Calculated properties

Within r2SCAN meta-GGA, Sr5NbN5 (space group Pbcm, orthorhombic) is found to have an aa component of the lattice thermal conductivity tensor at 300 K (BTE with r2SCAN force constants) of 2.32 W/(m·K), a b-axis κ_l at T = 300 K obtained by solving the BTE with the r²SCAN functional of 2.46 W/(m·K), a c-axis κ_lat at 300 K from first-principles Boltzmann transport (r²SCAN) of 2.99 W/(m·K), a κ-weighted median phonon MFP (r2SCAN, BTE, 300 K) of 29.0 nm, a κ_L (avg., isotopically pure, 300 K, r2SCAN-BTE) of 2.61 W/(m·K) and a relative weight of four-phonon processes in the scattering of heat-conducting phonons at 300 K (r2SCAN Boltzmann transport) of 5.8 %.
aluminium monosulfide (space group P63/mmc, hexagonal) was studied in r2SCAN+rVV10, where its aa component of the lattice thermal conductivity tensor at 300 K (BTE with r2SCAN force constants) equals 57.90 W/(m·K), its b-axis κ_l at T = 300 K obtained by solving the BTE with the r²SCAN functional equals 57.90 W/(m·K), its c-axis κ_lat at 300 K from first-principles Boltzmann transport (r²SCAN) equals 3.05 W/(m·K), its κ-weighted median phonon MFP (r2SCAN, BTE, 300 K) equals 115.7 nm, its κ_L (avg., isotopically pure, 300 K, r2SCAN-BTE) equals 40.45 W/(m·K) and its relative weight of four-phonon processes in the scattering of heat-conducting phonons at 300 K (r2SCAN Boltzmann transport) equals 10.0 %.